Q: What does r2SCAN give for La2Pd4ZnGa3 [P-4m2]?
A: The states at the Fermi level per eV per atom of its element (La 5d) is 1.04, the states at the Fermi level per eV per atom of its element (La 4f) is 0.11, the states at the Fermi level per eV per atom of its element (Pd 4d) is 0.25, the states at the Fermi level per eV per atom of its element (Zn 3d) is 0.012, the states at the Fermi level per eV per atom of its element (Ga 4s) is 0.050 and the states at the Fermi level per eV per atom of its element (Ga 4p) is 0.79.

Q: What does r2SCAN give for V$_{2}$Rh$_{5}$Ir [Amm2]?
A: The states at the Fermi level per eV per atom of its element (V 3d) is 0.45, the states at the Fermi level per eV per atom of its element (Rh 4d) is 0.49 and the states at the Fermi level per eV per atom of its element (Ir 5d) is 0.43.

Q: What does r2SCAN give for Nb$_{5}$VRu$_{2}$ [I4/mmm]?
A: The states at the Fermi level per eV per atom of its element (Nb 4d) is 0.39, the states at the Fermi level per eV per atom of its element (V 3d) is 0.98 and the states at the Fermi level per eV per atom of its element (Ru 4d) is 0.33.

Task: estimate the r2SCAN result for Ca$_{3}$Cu$_{2}$In$_{7}$ [R$\bar{3}$m].
Answer: states at the Fermi level per eV per atom of its element (Ca 3d) 0.37, states at the Fermi level per eV per atom of its element (Cu 3d) 0.064, states at the Fermi level per eV per atom of its element (In 5s) 0.072 and states at the Fermi level per eV per atom of its element (In 5p) 0.33

Task: estimate the r2SCAN result for Zr$_{3}$RhAl$_{3}$Si$_{2}$ [P$\bar{6}$2m].
Answer: states at the Fermi level per eV per atom of its element (Zr 4d) 1.18, states at the Fermi level per eV per atom of its element (Rh 4d) 0.38, states at the Fermi level per eV per atom of its element (Al 3p) 0.18 and states at the Fermi level per eV per atom of its element (Si 3p) 0.13

Q: What does r2SCAN give for Ni$_{4}$Cu$_{9}$Al$_{11}$ [Cmmm]?
A: The states at the Fermi level per eV per atom of its element (Ni 3d) is 0.24, the states at the Fermi level per eV per atom of its element (Cu 3d) is 0.066 and the states at the Fermi level per eV per atom of its element (Al 3p) is 0.21.

Task: estimate the r2SCAN result for Y$_{2}$Ir$_{3}$Ge$_{5}$ [Ibam].
Answer: states at the Fermi level per eV per atom of its element (Y 4d) 0.42, states at the Fermi level per eV per atom of its element (Ir 5d) 0.34, states at the Fermi level per eV per atom of its element (Ge 4s) 0.033 and states at the Fermi level per eV per atom of its element (Ge 4p) 0.23

Task: estimate the r2SCAN result for Zr$_{2}$Co$_{5}$B$_{4}$ [Fmmm].
Answer: states at the Fermi level per eV per atom of its element (Zr 4d) 0.68, states at the Fermi level per eV per atom of its element (Co 3d) 0.49 and states at the Fermi level per eV per atom of its element (B 2p) 0.11

Q: What does r2SCAN give for Sr2PtIn2 [C2/m]?
A: The states at the Fermi level per eV per atom of its element (Sr 4d) is 0.43, the states at the Fermi level per eV per atom of its element (Pt 5d) is 0.22, the states at the Fermi level per eV per atom of its element (In 5s) is 0.040 and the states at the Fermi level per eV per atom of its element (In 5p) is 0.68.

Q: What does r2SCAN give for Nb2NiGe2 [C2/m]?
A: The states at the Fermi level per eV per atom of its element (Nb 4d) is 0.37, the states at the Fermi level per eV per atom of its element (Ni 3d) is 0.18, the states at the Fermi level per eV per atom of its element (Ge 4s) is 0.004 and the states at the Fermi level per eV per atom of its element (Ge 4p) is 0.043.

Task: estimate the r2SCAN result for Sr$_{2}$PtAu$_{3}$Ge$_{4}$ [P$\bar{4}$m2].
Answer: states at the Fermi level per eV per atom of its element (Sr 4d) 0.41, states at the Fermi level per eV per atom of its element (Pt 5d) 0.45, states at the Fermi level per eV per atom of its element (Au 5d) 0.14, states at the Fermi level per eV per atom of its element (Ge 4s) 0.081 and states at the Fermi level per eV per atom of its element (Ge 4p) 0.51

Q: What does r2SCAN give for Ti3AuN [Cmcm]?
A: The states at the Fermi level per eV per atom of its element (Ti 3d) is 0.98, the states at the Fermi level per eV per atom of its element (Au 5d) is 0.17 and the states at the Fermi level per eV per atom of its element (N 2p) is 0.041.

Q: What does r2SCAN give for Sc$_{2}$Cr$_{4}$Zn$_{3}$C$_{3}$ [C2/c]?
A: The states at the Fermi level per eV per atom of its element (Sc 3d) is 0.36, the states at the Fermi level per eV per atom of its element (Cr 3d) is 0.64, the states at the Fermi level per eV per atom of its element (Zn 3d) is 0.008 and the states at the Fermi level per eV per atom of its element (C 2p) is 0.12.

Task: estimate the r2SCAN result for La$_{2}$InAl [Imm2].
Answer: states at the Fermi level per eV per atom of its element (La 5d) 0.47, states at the Fermi level per eV per atom of its element (La 4f) 0.067, states at the Fermi level per eV per atom of its element (In 5s) 0.025, states at the Fermi level per eV per atom of its element (In 5p) 0.22 and states at the Fermi level per eV per atom of its element (Al 3p) 0.25

Q: What does r2SCAN give for Ca2Pt2P [C2/c]?
A: The states at the Fermi level per eV per atom of its element (Ca 3d) is 0.27, the states at the Fermi level per eV per atom of its element (Pt 5d) is 0.30 and the states at the Fermi level per eV per atom of its element (P 3p) is 0.50.

Q: What does r2SCAN give for NbRh$_{5}$Pt$_{6}$ [Immm]?
A: The states at the Fermi level per eV per atom of its element (Nb 4d) is 0.42, the states at the Fermi level per eV per atom of its element (Rh 4d) is 1.56 and the states at the Fermi level per eV per atom of its element (Pt 5d) is 0.97.

Task: estimate the r2SCAN result for Ag$_{2}$AlSnS$_{4}$ [I$\bar{4}$].
Answer: states at the Fermi level per eV per atom of its element (Ag 4d) 0.025, states at the Fermi level per eV per atom of its element (Al 3p) 0.031, states at the Fermi level per eV per atom of its element (Sn 5s) 0.34, states at the Fermi level per eV per atom of its element (Sn 5p) 0.003 and states at the Fermi level per eV per atom of its element (S 3p) 0.18

Q: What does r2SCAN give for TiRh$_{5}$Al$_{4}$ [P4/mmm]?
A: The states at the Fermi level per eV per atom of its element (Ti 3d) is 1.19, the states at the Fermi level per eV per atom of its element (Rh 4d) is 0.31 and the states at the Fermi level per eV per atom of its element (Al 3p) is 0.11.

Task: estimate the r2SCAN+rVV10 result for Sc$_{3}$Bi$_{2}$Te [C2/m].
Answer: states at the Fermi level per eV per atom of its element (Sc 3d) 0.67, states at the Fermi level per eV per atom of its element (Bi 6s) 0.003, states at the Fermi level per eV per atom of its element (Bi 6p) 0.071, states at the Fermi level per eV per atom of its element (Te 5s) 0.003 and states at the Fermi level per eV per atom of its element (Te 5p) 0.050

Q: What does r2SCAN give for Ho$_{6}$Zn$_{23}$ [Fm$\bar{3}$m]?
A: The states at the Fermi level per eV per atom of its element (Ho 5d) is 0.74 and the states at the Fermi level per eV per atom of its element (Zn 3d) is 0.008.

Task: estimate the r2SCAN result for Sc$_{3}$NiRh$_{2}$In$_{3}$ [P$\bar{6}$2m].
Answer: states at the Fermi level per eV per atom of its element (Sc 3d) 0.71, states at the Fermi level per eV per atom of its element (Ni 3d) 0.56, states at the Fermi level per eV per atom of its element (Rh 4d) 0.37, states at the Fermi level per eV per atom of its element (In 5s) 0.035 and states at the Fermi level per eV per atom of its element (In 5p) 0.60

Task: estimate the r2SCAN result for HfNbN [P4/nmm].
Answer: states at the Fermi level per eV per atom of its element (Hf 5d) 0.42, states at the Fermi level per eV per atom of its element (Nb 4d) 0.81 and states at the Fermi level per eV per atom of its element (N 2p) 0.13

Task: estimate the r2SCAN result for Mg$_{8}$AuSn$_{2}$ [Immm].
Answer: states at the Fermi level per eV per atom of its element (Au 5d) 0.032, states at the Fermi level per eV per atom of its element (Sn 5s) 0.025 and states at the Fermi level per eV per atom of its element (Sn 5p) 0.28

Task: estimate the r2SCAN result for YAu$_{6}$Si$_{2}$ [P4/mmm].
Answer: states at the Fermi level per eV per atom of its element (Y 4d) 0.62, states at the Fermi level per eV per atom of its element (Au 5d) 0.087 and states at the Fermi level per eV per atom of its element (Si 3p) 0.21

Task: estimate the r2SCAN result for BaPd$_{2}$AuP [P4/nmm].
Answer: states at the Fermi level per eV per atom of its element (Ba 5d) 0.36, states at the Fermi level per eV per atom of its element (Pd 4d) 0.66, states at the Fermi level per eV per atom of its element (Au 5d) 0.088 and states at the Fermi level per eV per atom of its element (P 3p) 0.57

Task: estimate the r2SCAN result for LaNiSn$_{3}$ [Pmn2$_{1}$].
Answer: states at the Fermi level per eV per atom of its element (La 5d) 0.30, states at the Fermi level per eV per atom of its element (La 4f) 0.090, states at the Fermi level per eV per atom of its element (Ni 3d) 0.23, states at the Fermi level per eV per atom of its element (Sn 5s) 0.038 and states at the Fermi level per eV per atom of its element (Sn 5p) 0.22

Task: estimate the r2SCAN result for SrPd$_{4}$Zn$_{6}$ [P$\bar{6}$m2].
Answer: states at the Fermi level per eV per atom of its element (Sr 4d) 0.68, states at the Fermi level per eV per atom of its element (Pd 4d) 0.19 and states at the Fermi level per eV per atom of its element (Zn 3d) 0.009

Task: estimate the r2SCAN result for CaSc$_{2}$Pd$_{3}$ [P4/mmm].
Answer: states at the Fermi level per eV per atom of its element (Ca 3d) 0.45, states at the Fermi level per eV per atom of its element (Sc 3d) 0.71 and states at the Fermi level per eV per atom of its element (Pd 4d) 0.14

Task: estimate the r2SCAN result for V$_{2}$IrB$_{2}$ [Pnnm].
Answer: states at the Fermi level per eV per atom of its element (V 3d) 0.77, states at the Fermi level per eV per atom of its element (Ir 5d) 0.68 and states at the Fermi level per eV per atom of its element (B 2p) 0.077

Q: What does r2SCAN give for SmZn$_{3}$ [Pnma]?
A: The states at the Fermi level per eV per atom of its element (Sm 5d) is 1.08 and the states at the Fermi level per eV per atom of its element (Zn 3d) is 0.010.

Q: What does r2SCAN give for Ba$_{2}$RhGa$_{7}$ [P$\bar{4}$m2]?
A: The states at the Fermi level per eV per atom of its element (Ba 5d) is 0.28, the states at the Fermi level per eV per atom of its element (Rh 4d) is 0.61, the states at the Fermi level per eV per atom of its element (Ga 4s) is 0.053 and the states at the Fermi level per eV per atom of its element (Ga 4p) is 0.21.

Task: estimate the r2SCAN+rVV10 result for NaEu$_{2}$Se$_{3}$ [Immm].
Answer: states at the Fermi level per eV per atom of its element (Eu 5d) 0.060, states at the Fermi level per eV per atom of its element (Eu 4f) 3.11 and states at the Fermi level per eV per atom of its element (Se 4p) 0.20